Calculated properties

SrMoF$_6$ in No. 148 by TASK => total spin moment 2.00 μB per formula unit
MgZrAs$_2$Se$_6$ in No. 14 by r2SCAN+rVV10 => total spin moment 0.00 μB per formula unit